{"compound": "SnY6Se3S2", "space_group": "#12", "method": "DFT-r2SCAN", "Y 4d PDOS at EF (states/eV/Y atom)": 0.55, "Sn 5s PDOS at EF (states/eV/Sn atom)": 0.004, "Sn 5p PDOS at EF (states/eV/Sn atom)": 0.12, "Se 4p PDOS at EF (states/eV/Se atom)": 0.061, "S 3p PDOS at EF (states/eV/S atom)": 0.042}
{"compound": "FeWSi", "space_group": "#216", "method": "DFT-r2SCAN", "shear modulus [GPa]": 136, "Young's modulus [GPa]": 347, "transverse contraction ratio": 0.27, "volumetric mass density [g/cm^3]": 10.6, "modulus of hydrostatic compression [GPa]": 251, "universal elastic anisotropy (AU)": 0.01}
{"compound": "In2AlN3", "space_group": "Cmc21", "system": "gap: G0W0, wavelength: 589, thickness: 500", "method": "r2SCAN with independent particles and G0W0's gap, at long wavelengths", "independent-particle refractive index in the long-wavelength limit": 2.32, "long-wavelength birefringence in the independent-particle approximation": 0.009}
{"compound": "ZnCu2GeSeS3", "space_group": "#8", "system": "(021) facet", "method": "DFT-r2SCAN", "remark": "may be polar", "E_surf [J m⁻²]": 0.54}
{"compound": "YLi8O6", "space_group": "#148", "method": "DFT-HSE06", "highest O on-site moment magnitude within atom-centered spheres [Bohr magnetons]": 0.16}
{"compound": "ZnSe0.8125Te0.1875/Zn0.375Cd0.625S on GaAs(001)", "method": "HSE06 + SOC", "conduction band offset Ec(Zn0.375Cd0.625S) − Ec(ZnSe0.8125Te0.1875) [eV]": -0.580, "valence band offset Ev(ZnSe0.8125Te0.1875) − Ev(Zn0.375Cd0.625S) [eV]": 1.004, "theoretical bandgap of ZnSe0.8125Te0.1875 [eV]": 2.006, "theoretical bandgap of Zn0.375Cd0.625S [eV]": 2.430}
{"compound": "ScAuGe", "space_group": "F-43m", "system": "at 600 K", "method": "DFT-r2SCAN", "κph [W/m-K]": 6.5, "isotopically pure lattice thermal conductivity [W/m-K]": 6.5, "lattice contribution to the thermal conductivity with 100 nm grains [W/m-K]": 3.3, "thermal diffusivity due to phonons [mm²/s]": 3.2, "ρc_v [MJ/(m³ K)]": 2.02, "anharmonic phonon linewidth as a percentage of phonon frequency (weighted by heat capacity)": 2.1}
{"compound": "Sc5Te3", "space_group": "#193", "system": "(0001) facet, top layer a half-occupied layer of Sc, then Sc3Te3", "method": "DFT-r2SCAN", "E_surf [J m⁻²]": 0.75}
{"compound": "Fm-3m MgO(100) on F-43m InP(100)", "method": "r2SCAN+rVV10", "work of interfacial separation [J m⁻²]": 0.69, "minimum distance across the interface d_min [Å]": 2.28, "interfacial dipole [eV]": -1.21}
{"compound": "AlNi8Fe2", "space_group": "#12", "method": "DFT-r2SCAN", "magnetization [T]": 1.00, "spin polarization at EF [%]": -53}
{"compound": "Zr5NiSn3", "space_group": "P63/mcm", "method": "DFT-r2SCAN", "formation energy [eV/atom]": -0.61}
{"compound": "ZnAgPd2", "space_group": "#225", "system": "at 12 GPa", "method": "DFT-HSE06", "average DOS within approximately ±0.2 eV of the Fermi level [states/eV per atom]": 0.121}
{"compound": "AuPdV2S4", "space_group": "#164", "method": "DFT-PBEsol", "mean atomic volume [Å³ per atom]": 15.7}
{"compound": "Ca4Ti4O11", "space_group": "P1", "method": "r2SCAN+U", "energy offset ΔE to the next same-spin valence band [eV]": 0.23}
{"compound": "ZnAuCa2N", "space_group": "#11", "method": "DFT-r2SCAN", "mean atomic volume [Å³ per atom]": 19.2}
{"compound": "cubic double perovskite NbAlSr2O6", "method": "DFT-PBEsol", "me* [m0]": 0.85}